r2SCAN predicts that ZnIn3Pb3 in P4/nmm has a total spin moment of 0.00 μB per formula unit.

r2SCAN gives LuAl(BO3)2 in R-3 a total spin moment of 0.00 μB per formula unit.